First-principles data

1. Ag2As4Ca3Sn2 (P-3m1), under biaxial strain of -0.5% in the (0001) plane: r2SCAN+rVV10 strain normal to the (0001) plane 0.322 %